Computed values

Compound & Symmetry & Theory & Elastic constant (C11) [GPa] & Elastic constant (C12) [GPa] & Elastic constant (C13) [GPa] & Elastic constant (C33) [GPa] & Elastic constant (C44) [GPa] \\
\hline
AuBaBi & #187 & r²SCAN+rVV10 & 101 & 54.8 & 17.7 & 65.2 & 18.9 \\